DFT results

- tetragonal CsLiHgSe2 in I-4m2, no. 119: r2SCAN directional harmonic mean hole mass ⟨1/mh*⟩⁻¹ 0.469 m_e
- hexagonal Hf4SbAs2P in P-6m2, no. 187: r2SCAN principal component of the electric field gradient at the antimony site -0.79 ×10²¹ V/m², ηQ(Sb) 0.00, magnitude of CQ(Sb) 10.4 MHz, maximum antimony nuclear quadrupole resonance (NQR) frequency 3.11 MHz, principal component of the electric field gradient at the arsenic site 2.34 ×10²¹ V/m², ηQ(As) 0.00